First-principles data

compound  space group  method  net spin moment [Bohr magnetons per atom]
CsBeBr3  P6_3/mmc, hexagonal  r2SCAN+rVV10  0.00
1H-CaAlSi  P-6m2, hexagonal  r2SCAN+rVV10  0.00